Computed values

r2SCAN+rVV10 shifted to the HSE06 gap predicts that C6H4MoN6O8Zn2 (I-42m) has a refractive index at 589 nm (across c) of 1.68 and a refractive index at 589 nm (along c) of 1.96. r2SCAN+rVV10 shifted to the HSE06 gap predicts that Rb3Y2NpTe6 (C2/m) has a refractive index at 589 nm (perpendicular to the ab plane) of 2.44, a refractive index at 589 nm (along b) of 2.67 and a refractive index at 589 nm (along a) of 2.81.